Calculated properties

PBEsol+DMFT predicts that Fe2PtAlC (P4/mmm) has a Sommerfeld coefficient of 35.565 mJ/(mol K²).

PBEsol+DMFT predicts that the (110) facet of W-Pd-Cu compound WPd3Cu2 (P4/mmm, tetragonal) (film thickness 3.9 Å) has a Sommerfeld coefficient of 11.184 mJ/(mol K²).

PBEsol+DMFT gives the (100) facet of YNi2SiP (I4mm, tetragonal) (film thickness 3.9 Å) (remark: doubtful: the k-mesh, or the interpolation on it, may be too coarse) a Sommerfeld coefficient of 8.510 mJ/(mol K²).

PBEsol+DMFT gives MoInO4 (molybdenum indium oxide) (P21/c, monoclinic) a Sommerfeld coefficient of 15.354 mJ/(mol K²).